Computed values

| Crystal | Symmetry | Functional | Result |
|---|---|---|---|
| Co1 Ge2 Rh1 | Pmc2₁ | r²SCAN | largest spin moment within a sphere 0.96 μB; best other order less best altermagnet -5.4 meV per magnetic atom |
| Mn3 Si1 Ta2 | P6₃/mmc | r²SCAN | largest spin moment within a sphere 2.00 μB; best other order less best altermagnet -39 meV per magnetic atom |
| Fe1 Ge2 La2 | C2/m | r²SCAN | largest spin moment within a sphere 2.87 μB |
| Mn2 Pd8 Te1 | Immm | r²SCAN | largest spin moment within a sphere 4.25 μB |